RbAu(SeO4)2 (space group C2/m) by r2SCAN → electron effective mass 2.00 m₀
Bi2(AsO5)(OH) (space group Cm) by r2SCAN → formation enthalpy -1.28 eV atom⁻¹
Mg3MoN4 (space group P63mc) by r2SCAN → modulus of rigidity 58 GPa, Young's modulus 151 GPa
CaAgAu (space group Imm2) by r2SCAN → N(EF) with SOC 0.32 per eV per atom